Simulation summary

Formula; Space group; Functional; Remark; Result
monoclinic Hg3Bi2S2Cl8; C2/m, #12; SevenNet-l3i5+D3(BJ) (machine-learned potential); -; formation energy -0.8 eV per atom
Zr3FeIr2; Cmmm; r2SCAN; -; "magnetisation 0.15 T; spin polarisation at Fermi level 17 %"
rhombohedral Sc3Se4; R-3m, #166; r2SCAN+rVV10; -; "mean Bader basin volume (Sc) 11.1 Å³; mean Bader basin volume (Se) 32.2 Å³"
melt-quenched amorphous Ge30Se53S17 (at.%); -; r2SCAN+rVV10; a learned potential made the glass; "density 3.809 g/cm³; Young's modulus 15.531 GPa; mean coordination 2.600; mean bond length 2.340 Å; formation energy -0.194 eV/atom"
SrPdZn2Ga; Imm2; r2SCAN; -; "unscreened plasma energy of free electrons 5.52 eV; least unscreened plasma energy over polarisations 4.88 eV; lowest plasmon 11.61 eV; plasmonic quality −ε1/ε2 at 633 nm 0.93; sunlight absorbed by an opaque piece 30 %; daylight through a 10 nm film 33 %"
Hf2Ni3CuGa2; P3m1; LAK; doubtful: it includes the strain energy of another functional's geometry; formation energy -0.5 eV per atom
tetragonal YSi2(001) deposited on orthorhombic Sr2Ta2O7(010); -; r2SCAN+rVV10; this method failed a lab check: work of separation; work of separation 0.466 J/m²
K3Lu(PO4)2; P21/m; r2SCAN shifted to the HSE06 gap; -; "refractive index at 589 nm (at 9° from a) 1.63; refractive index at 589 nm (along b) 1.63; refractive index at 589 nm (nearly perpendicular to the ab plane) 1.64"